{"compound": "PtSr2Ba6", "space_group": "#225", "method": "r²SCAN", "unit cell volume [Å³]": 2104, "number of atoms in the cell": 36, "volume per atom [Å³]": 58.45}
{"compound": "Co6TaTi5", "space_group": "#65", "method": "r²SCAN", "unit cell volume (24 atoms) [Å³]": 324.6}